Simulation summary

* BeAl$_{6}$O$_{10}$ (space group P2$_{1}$/c, #14): BLYP average volume per atom 9.1 Å3/atom